Compound & Symmetry & System & Functional & Remark & Formation energy (E$_F$ = E$_g$/2) [eV] \\
\hline
Ru$_2$Ge$_3$ & Pbcn & As atom occupying a Ge lattice site, 8d site (0.07, 0.22, 0.96), growth conditions most favorable to the defect & r2SCAN with HSE06 band edges & - & 0.45 \\
WMgCa$_2$O$_6$ & P2$_1$/c & Mg on the Ca site, growth conditions giving the lowest defect formation energy & r2SCAN with HSE06 band edges & further charges may be stable & 0.85 \\
ordered CdTe$_{0.75}$Se$_{0.25}$ & P$\bar{4}$3m & vacancy on the Te sublattice, growth conditions giving the lowest defect formation energy & r2SCAN+rVV10 with HSE06 band edges & further charges may be stable & 1.59 \\
α-TiNI & - & vacancy on the I sublattice, in equilibrium with the host's decomposition products & r2SCAN+rVV10 with HSE06 band edges & - & 0.53 \\